CuZn3InS5 (P1)
functional: r²SCAN
remark: signs depend on the cell's orientation
d$_{12}$ (SHG): -0.69 pm/V
d$_{22}$ (SHG): -0.58 pm/V
d$_{14}$ (SHG): 0.14 pm/V
d$_{23}$ (SHG): 0.00 pm/V

Er2O2Se (P-3m1)
functional: r²SCAN
formation energy per atom: -3.5 eV per atom